r2SCAN+SOC run on Ta2V2WRu (P4mm) finished: density of states within about 0.4 eV of the Fermi level = 0.642 states/eV per atom, energy of mixing from Ta4WRu and V4WRu in the P4/mmm structure = 26.30 meV/atom